Simulation summary

r2SCAN+rVV10 gives orthorhombic Se₃SrZr (space group Pnma) a rms displacement along one axis at 0 K (Sr) of 0.047 Å, a rms displacement along one axis at 0 K (Zr) of 0.041 Å and a rms displacement along one axis at 0 K (Se) of 0.043 Å.
DFT-r2SCAN gives monoclinic B₂Na₂O₁₀TeTm₂ (space group P2₁/c) a rms displacement along one axis at 0 K (Na) of 0.070 Å, a rms displacement along one axis at 0 K (Tm) of 0.029 Å, a rms displacement along one axis at 0 K (B) of 0.052 Å, a rms displacement along one axis at 0 K (Te) of 0.028 Å and a rms displacement along one axis at 0 K (O) of 0.056 Å.
r2SCAN+U predicts that tetragonal CrO₆RuSn (space group P4₂nm) has a rms displacement along one axis at 0 K (Cr) of 0.036 Å, a rms displacement along one axis at 0 K (Sn) of 0.030 Å, a rms displacement along one axis at 0 K (Ru) of 0.029 Å and a rms displacement along one axis at 0 K (O) of 0.053 Å.
DFT-r2SCAN predicts that tetragonal CdCu₂S₄Si (space group I4̄2m) has a rms displacement along one axis at 0 K (Cu) of 0.054 Å, a rms displacement along one axis at 0 K (Cd) of 0.046 Å, a rms displacement along one axis at 0 K (Si) of 0.047 Å and a rms displacement along one axis at 0 K (S) of 0.050 Å.
r2SCAN+U predicts that triclinic Co₂O₁₂Y₅ (space group P1) has a rms displacement along one axis at 0 K (Y) of 0.034 Å, a rms displacement along one axis at 0 K (Co) of 0.033 Å and a rms displacement along one axis at 0 K (O) of 0.053 Å.
DFT-r2SCAN predicts that half-Heusler FeSbTa has a rms displacement along one axis at 0 K (Ta) of 0.027 Å, a rms displacement along one axis at 0 K (Fe) of 0.035 Å and a rms displacement along one axis at 0 K (Sb) of 0.030 Å.
DFT-r2SCAN predicts that tetragonal BaCa₄Co₂N₄ (space group P4/ncc) has a rms displacement along one axis at 0 K (Ba) of 0.041 Å, a rms displacement along one axis at 0 K (Ca) of 0.048 Å, a rms displacement along one axis at 0 K (Co) of 0.043 Å and a rms displacement along one axis at 0 K (N) of 0.063 Å.
r2SCAN+U gives PbFe2(AsO4)2(OH)2 (space group C2/m) a rms displacement along one axis at 0 K (Pb) of 0.039 Å, a rms displacement along one axis at 0 K (Fe) of 0.042 Å, a rms displacement along one axis at 0 K (H) of 0.134 Å, a rms displacement along one axis at 0 K (As) of 0.035 Å and a rms displacement along one axis at 0 K (O) of 0.060 Å.
DFT-r2SCAN predicts that rhombohedral BiCaO₃ (space group R3) has a rms displacement along one axis at 0 K (Ca) of 0.047 Å, a rms displacement along one axis at 0 K (Bi) of 0.030 Å and a rms displacement along one axis at 0 K (O) of 0.061 Å.
r2SCAN+U gives monoclinic Ca₂CoNbO₆ (space group P2₁/c) a rms displacement along one axis at 0 K (Ca) of 0.048 Å, a rms displacement along one axis at 0 K (Co) of 0.032 Å, a rms displacement along one axis at 0 K (Nb) of 0.030 Å and a rms displacement along one axis at 0 K (O) of 0.054 Å.
DFT-r2SCAN predicts that SeZn has a rms displacement along one axis at 0 K (Zn) of 0.048 Å and a rms displacement along one axis at 0 K (Se) of 0.042 Å.
DFT-r2SCAN predicts that monoclinic BaPd₂S₄ (space group P2₁/m) has a rms displacement along one axis at 0 K (Ba) of 0.043 Å, a rms displacement along one axis at 0 K (Pd) of 0.038 Å and a rms displacement along one axis at 0 K (S) of 0.051 Å.